Calculated properties

r2SCAN+U predicts that K6Cu2O5 (space group C2/m) has an energy above hull of 40 meV/atom and a density of 2.93 g/cm³.

r2SCAN+rVV10 predicts that Gd1 H1 I2 (space group P6_3/mmc) has an energy above hull of 0.0 meV/atom, a cohesive energy of 3.77 eV/atom, a density of 6.33 g/cm³ and a formation energy with spin-orbit coupling of -1.376 eV/atom.

r2SCAN+rVV10 gives C16H12CoO6 (space group P2_1/c) an energy above hull of 219 meV/atom, a cohesive energy of 5.29 eV/atom and a density of 1.81 g/cm³.

r2SCAN+rVV10 gives C12H19N3O2 (space group P-1) an energy above hull of 118 meV/atom, a cohesive energy of 4.60 eV/atom and a density of 1.35 g/cm³.

r2SCAN+rVV10 predicts that Cl2 Cs6 I2 S1 (space group C2/m) has an energy above hull of 81 meV/atom, a cohesive energy of 2.98 eV/atom, a density of 3.30 g/cm³ and a formation energy with spin-orbit coupling of -1.770 eV/atom.

r2SCAN+rVV10 predicts that C9H3FMn2O6 (space group C2/c) has an energy above hull of 166 meV/atom, a cohesive energy of 5.73 eV/atom and a density of 2.36 g/cm³.

Experimentally, CaO2 (I4/mmm) has a density of 3.23 g/cm³. r2SCAN predicts that CaO2 (calcium dioxide) (space group Immm) has an energy above hull of 21 meV/atom, a cohesive energy of 4.73 eV/atom and a density of 3.14 g/cm³.

r2SCAN+rVV10 gives Bi1 La2 Rb3 Te6 (space group C2/m) an energy above hull of 8 meV/atom, a cohesive energy of 3.77 eV/atom, a density of 5.25 g/cm³ and a formation energy with spin-orbit coupling of -1.371 eV/atom.

r2SCAN+rVV10 gives C20H15ClN2O (space group P-1) an energy above hull of 184 meV/atom, a cohesive energy of 5.30 eV/atom and a density of 1.46 g/cm³.

r2SCAN+rVV10 gives C17H10F5FeNO (space group P2_1) an energy above hull of 418 meV/atom, a cohesive energy of 5.18 eV/atom and a density of 1.93 g/cm³.

r2SCAN+rVV10 gives Pu1 Rb2 Se4 Sn1 (space group P2/m) an energy above hull of 45 meV/atom, a cohesive energy of 3.78 eV/atom, a density of 5.65 g/cm³ and a formation energy with spin-orbit coupling of -1.322 eV/atom.

r2SCAN+rVV10 gives Cl6 Hf1 Pb1 (space group P-31c) an energy above hull of 15 meV/atom, a cohesive energy of 4.10 eV/atom, a density of 4.14 g/cm³ and a formation energy with spin-orbit coupling of -1.848 eV/atom.

r2SCAN gives PdPO4·H2O (space group C2/c) an energy above hull of 0.0 meV/atom, a cohesive energy of 4.32 eV/atom and a density of 4.03 g/cm³.

r2SCAN gives H6 Ir1 La1 (space group R-3m) an energy above hull of 102 meV/atom, a cohesive energy of 3.64 eV/atom, a density of 7.22 g/cm³ and a formation energy with spin-orbit coupling of -0.510 eV/atom.

r2SCAN+rVV10 predicts that ZrSe2IBr (space group P-1) has an energy above hull of 0.0 meV/atom, a cohesive energy of 4.03 eV/atom, a density of 5.06 g/cm³ and a formation energy with spin-orbit coupling of -1.162 eV/atom.

r2SCAN predicts that O13 Pb4 Ta2 Ti2 (space group Imm2) has an energy above hull of 0.0 meV/atom, a cohesive energy of 6.04 eV/atom, a density of 8.67 g/cm³ and a formation energy with spin-orbit coupling of -2.477 eV/atom.

r2SCAN predicts that NaZnF3 (sodium trifluorozincate) (space group Pnma) has an energy above hull of 0.0 meV/atom, a cohesive energy of 3.81 eV/atom and a density of 4.18 g/cm³.

Experiment gives BaCoF4 (Cmc21) a density of 4.98 g/cm³ (single crystal). r2SCAN+U predicts that BaCoF4 (space group I4/mcm) has an energy above hull of 111 meV/atom and a density of 4.52 g/cm³.

r2SCAN+U predicts that B1 Ba1 Cu1 Gd1 O5 (space group P4bm) has an energy above hull of 0.0 meV/atom and a density of 6.69 g/cm³.

r2SCAN+rVV10 gives C14H8S4 (space group P-1) an energy above hull of 199 meV/atom, a cohesive energy of 5.24 eV/atom and a density of 1.65 g/cm³.

r2SCAN predicts that Cu1 Na2 S4 Si1 (space group I-4) has an energy above hull of 42 meV/atom, a cohesive energy of 3.74 eV/atom and a density of 2.69 g/cm³.

As measured, Rb3Sb (cubic) has a density of 3.64 g/cm³ (X-ray density). r2SCAN+rVV10 gives hexagonal trirubidium antimonide (space group P6_3/mmc) an energy above hull of 0.0 meV/atom, a cohesive energy of 1.84 eV/atom, a density of 3.28 g/cm³ and a formation energy with spin-orbit coupling of -0.515 eV/atom.

r2SCAN gives Ag2 O2 Pd1 (space group C2/m) an energy above hull of 49 meV/atom, a cohesive energy of 3.41 eV/atom and a density of 8.68 g/cm³.

r2SCAN+rVV10 gives Eu1 I6 Sn2 (space group R-3m) an energy above hull of 6 meV/atom, a cohesive energy of 2.97 eV/atom, a density of 5.10 g/cm³ and a formation energy with spin-orbit coupling of -0.940 eV/atom.

r2SCAN+U gives Br4 In1 Np1 (space group C2/c) an energy above hull of 47 meV/atom and a density of 4.90 g/cm³.

r2SCAN+U gives Tl2Fe(SO4)2·6H2O (space group P21/c) an energy above hull of 0.0 meV/atom, a density of 3.72 g/cm³ and a formation energy with spin-orbit coupling of -1.283 eV/atom.

r2SCAN+rVV10 predicts that Li1 Rb1 S2 Sn1 (space group C2/m) has an energy above hull of 30 meV/atom, a cohesive energy of 3.51 eV/atom, a density of 3.40 g/cm³ and a formation energy with spin-orbit coupling of -1.096 eV/atom.

r2SCAN+rVV10 gives K2 S4 Sr1 Th1 (space group P2/m) an energy above hull of 10 meV/atom, a cohesive energy of 4.91 eV/atom, a density of 3.84 g/cm³ and a formation energy with spin-orbit coupling of -2.101 eV/atom.

r2SCAN+rVV10 predicts that Ce1 Cs3 Pu2 Te6 (space group C2/m) has an energy above hull of 0.0 meV/atom, a cohesive energy of 3.97 eV/atom, a density of 6.01 g/cm³ and a formation energy with spin-orbit coupling of -1.520 eV/atom.

r2SCAN+U+rVV10 gives Co4(C2O4)(PO4)2·2H2O (space group P21/c) an energy above hull of 36 meV/atom and a density of 3.57 g/cm³.

r2SCAN+rVV10 gives KTlBa2I6 (space group R3) an energy above hull of 80 meV/atom, a cohesive energy of 3.31 eV/atom, a density of 4.20 g/cm³ and a formation energy with spin-orbit coupling of -1.630 eV/atom.

r2SCAN+rVV10 gives Br8 Ga2 In1 Rb1 (space group P-3) an energy above hull of 26 meV/atom, a cohesive energy of 2.89 eV/atom and a density of 3.84 g/cm³.